DFT results

With r2SCAN+U, we obtain for Al2O6W in P42/mnm (temperature: 300) a c-axis lattice thermal conductivity at 300 K from the Boltzmann transport equation with r2SCAN+U of 14.38 W/m-K.